According to r2SCAN, Pd5SnTb in P4/mmm has a unit cell volume (Z = 1) of 125.7 Å³ and a volume per atom of 17.96 Å³. According to r2SCAN, ordered PbSe0.75S0.25 in Pm-3m has a unit cell volume of 230.8 Å³, a number of atoms in the cell of 8 and a volume per atom of 28.85 Å³. According to r2SCAN, FeIr7 in P4/mmm has a unit cell volume (8 atoms) of 112.1 Å³ and a volume per atom of 14.01 Å³. According to r2SCAN+rVV10, Cs4H2BrF in Imma has a cell volume V (Z = 4) of 1091 Å³ and a volume per atom of 34.10 Å³. At the r2SCAN+rVV10 level, CuRh2Ti in P4/mmm shows a cell volume V of 53.20 Å³ and a number of atoms in the cell of 4. According to HSE06, Sc2LiAgSe4 in Ima2 has a conventional cell volume of 686.5 Å³ and a number of atoms in the cell of 32. At the optB86b-vdW level, I6PtSe2 in P-1 shows a volume of the unit cell of 318.3 Å³ and a number of atoms in the cell of 9. At the GFN1-xTB (tight binding) level, Bi3SbTe6 in R3m shows a volume of the conventional unit cell (hexagonal axes) of 905.5 Å³ and a number of atoms in the cell of 30. According to r2SCAN+rVV10, Ca2CdO2S2Zn in P3m1 has a unit cell volume of 145.2 Å³ and a number of formula units Z of 1. According to r2SCAN, Cd3Ga4Sr2Zn in P-4m2 has a unit cell volume of 229.1 Å³ and a number of formula units Z of 1. At the r2SCAN level, BaZrNb2O8 in P-3m1 shows a unit cell volume of 218.6 Å³ and a number of atoms in the cell of 12. At the r2SCAN level, Ir shows a unit cell volume (4 atoms) of 57.16 Å³. According to r2SCAN+rVV10, AuTe2Y in Ima2 has a cell volume of 438.7 Å³ and a number of formula units Z of 4. According to r2SCAN, B5Ba3Be2HO13 in Cm has a unit cell volume (48 atoms) of 588.0 Å³ and a volume per atom of 12.25 Å³. At the r2SCAN level, La5Y2Mg in Fmm2 shows a volume of the unit cell (32 atoms) of 1112 Å³. According to PBE, BaPt2Se3 in P4_12_12 has a cell volume of 670.6 Å³ and a number of formula units Z of 4. According to PBE, Be3SSe2TeZn in Cm has a unit cell volume (16 atoms) of 309.7 Å³. According to PBEsol, Ba2PbRuS6 in P4/mmm has a conventional cell volume (10 atoms) of 244.4 Å³. At the r2SCAN level, AgInPdPt in F-43m shows a conventional cell volume of 267.2 Å³, a number of atoms in the cell of 16 and a volume per atom of 16.70 Å³. According to MACE-MPA-0 (machine-learned potential), Fe5Ni4Pt3 in Pm has a cell volume of 153.4 Å³, a number of atoms in the cell of 12 and a volume per atom of 12.78 Å³. According to PBEsol, Ba4BrC4Cl in C2 has a cell volume V of 520.7 Å³ and a number of formula units Z of 2. According to PBEsol, NbVC in P21/m has a conventional cell volume (Z = 2) of 73.82 Å³. According to PET-OMAD-S (machine-learned potential), AuPtSn6 in R-3 has a unit-cell volume (hexagonal axes) of 590.5 Å³ and a number of formula units Z of 3. At the PBEsol level, NbRu3Ti2 in P4/mmm shows a cell volume V (Z = 1) of 87.30 Å³ and a volume per atom of 14.55 Å³. At the SevenNet-0 (machine-learned potential) level, Fe2Pt3 in R-3m shows a conventional cell volume (hexagonal axes, 15 atoms) of 204.1 Å³. At the r2SCAN level, Ta in P63/mmc shows a volume of the conventional unit cell (12 atoms) of 222.7 Å³ and a volume per atom of 18.56 Å³. According to r2SCAN, NiAuIn4 in P4/mmm has a conventional cell volume (6 atoms) of 128.8 Å³ and a volume per atom of 21.47 Å³. According to r2SCAN+U, F40LiNi7TiY7 in P1 has a cell volume V (56 atoms) of 782.9 Å³ and a volume per atom of 13.98 Å³. According to r2SCAN+D3(BJ), Mo3S4Se4Ta in Pm has a unit cell volume (Z = 1) of 234.3 Å³. According to r2SCAN, Cu3In3SiSe8 in P-4 has a cell volume (15 atoms) of 371.2 Å³. According to PBEsol, NiAs-type BiNi has a unit-cell volume (4 atoms) of 76.65 Å³. At the HSE06 level, Ag2CuAuSb2 in P-4m2 shows a conventional cell volume of 121.3 Å³, a number of atoms in the cell of 6 and a volume per atom of 20.21 Å³.